Simulation summary

DFT (r2SCAN) gives monoclinic SrPd₉Pt₃ (No. 12) a colour CIELAB (L*) of 83, a colour CIELAB (a*) of 1, a colour CIELAB (b*) of 2 and a colour CIELAB (C*) of 2.
DFT (r2SCAN) predicts that hexagonal SmCo₃B₂ (No. 191) has a colour CIELAB (L*) of 78, a colour CIELAB (a*) of -2, a colour CIELAB (b*) of 6 and a colour CIELAB (C*) of 7.
DFT (r2SCAN) predicts that tetragonal Au₆ZnSb (No. 123) has a colour CIELAB (L*) of 86, a colour CIELAB (a*) of 2, a colour CIELAB (b*) of 7 and a colour CIELAB (C*) of 7.
DFT (r2SCAN) gives orthorhombic ZrNbB₄ (No. 71) a colour CIELAB (L*) of 77, a colour CIELAB (a*) of 3, a colour CIELAB (b*) of 8 and a colour CIELAB (C*) of 9.
DFT (r2SCAN) predicts that monoclinic Ca₂Ir₂In₃Al (No. 8) has a colour CIELAB (L*) of 76, a colour CIELAB (a*) of 1, a colour CIELAB (b*) of 3 and a colour CIELAB (C*) of 3.
DFT (r2SCAN) gives orthorhombic HfBe (No. 63) a colour CIELAB (L*) of 76, a colour CIELAB (a*) of 0.00, a colour CIELAB (b*) of 12 and a colour CIELAB (C*) of 12.
DFT (r2SCAN) gives tetragonal Ca₄MgSn₃ (No. 140) a colour CIELAB (L*) of 76, a colour CIELAB (a*) of -3, a colour CIELAB (b*) of 1 and a colour CIELAB (C*) of 4.
r²SCAN+rVV10 predicts that rhombohedral Y₂BiS (No. 166) has a colour CIELAB (L*) of 64, a colour CIELAB (a*) of 2, a colour CIELAB (b*) of -8 and a colour CIELAB (C*) of 8.
DFT (r2SCAN) predicts that tetragonal CaPd₄Si₃ (No. 123) has a colour CIELAB (L*) of 82, a colour CIELAB (a*) of -1, a colour CIELAB (b*) of 11 and a colour CIELAB (C*) of 11.
r²SCAN+rVV10 gives orthorhombic La₃InSe₂ (No. 71) a colour CIELAB (L*) of 67, a colour CIELAB (a*) of 3, a colour CIELAB (b*) of 9 and a colour CIELAB (C*) of 9.
DFT (r2SCAN) gives tetragonal Sc₅RuIn₄ (No. 123) a colour CIELAB (L*) of 76, a colour CIELAB (a*) of -1, a colour CIELAB (b*) of 0.00 and a colour CIELAB (C*) of 1.
DFT (r2SCAN) gives monoclinic La₃NiC₄ (No. 12) a colour CIELAB (L*) of 73, a colour CIELAB (a*) of 7, a colour CIELAB (b*) of 11 and a colour CIELAB (C*) of 13.
DFT (r2SCAN) predicts that rhombohedral CuGa₁₂Al₆ (No. 148) has a colour CIELAB (L*) of 92, a colour CIELAB (a*) of 0.00, a colour CIELAB (b*) of 0.00 and a colour CIELAB (C*) of 0.00.
DFT (r2SCAN) predicts that L10 MnGa has a colour CIELAB (L*) of 74, a colour CIELAB (a*) of 2, a colour CIELAB (b*) of 0.00 and a colour CIELAB (C*) of 2.
r²SCAN+rVV10 gives Ba2Ag4Bi3Sb (P-4m2) a colour CIELAB (L*) of 72, a colour CIELAB (a*) of -1, a colour CIELAB (b*) of -4 and a colour CIELAB (C*) of 4.
DFT (r2SCAN) predicts that Y4RuAg3 (P4/mmm) has a colour CIELAB (L*) of 75, a colour CIELAB (a*) of -2, a colour CIELAB (b*) of 14 and a colour CIELAB (C*) of 14.
DFT (r2SCAN) predicts that orthorhombic Ba₃Zn₃Ge₂ (No. 63) has a colour CIELAB (L*) of 72, a colour CIELAB (a*) of 3, a colour CIELAB (b*) of 1 and a colour CIELAB (C*) of 3.
DFT (r2SCAN) predicts that hexagonal CrCoGe (No. 194) has a colour CIELAB (L*) of 74, a colour CIELAB (a*) of -1, a colour CIELAB (b*) of 2 and a colour CIELAB (C*) of 2.
DFT (r2SCAN) predicts that orthorhombic Y₆ZnSi₂ (No. 71) has a colour CIELAB (L*) of 76, a colour CIELAB (a*) of -1, a colour CIELAB (b*) of 2 and a colour CIELAB (C*) of 2.
DFT (r2SCAN) gives tetragonal Sc₄Ir₅Ga (No. 123) a colour CIELAB (L*) of 76, a colour CIELAB (a*) of -1, a colour CIELAB (b*) of 14 and a colour CIELAB (C*) of 14.
DFT (r2SCAN) predicts that La3Co2 (R-3c) has a colour CIELAB (L*) of 82, a colour CIELAB (a*) of -2, a colour CIELAB (b*) of 0.00 and a colour CIELAB (C*) of 2.
DFT (r2SCAN) gives monoclinic Y₃Pd₇Ga₄ (No. 12) a colour CIELAB (L*) of 79, a colour CIELAB (a*) of 1, a colour CIELAB (b*) of 4 and a colour CIELAB (C*) of 4.
DFT (r2SCAN) predicts that NiPtCuIn (F-43m) has a colour CIELAB (L*) of 80, a colour CIELAB (a*) of -1, a colour CIELAB (b*) of 3 and a colour CIELAB (C*) of 3.
DFT (r2SCAN) predicts that tetragonal Y₂RuIr (No. 123) has a colour CIELAB (L*) of 72, a colour CIELAB (a*) of 1, a colour CIELAB (b*) of 8 and a colour CIELAB (C*) of 8.